Calculated properties

With r²SCAN, we obtain for Mg2Pd8Bi (Immm, No. 71) a unit-cell volume (Z = 2) of 366.7 Å³.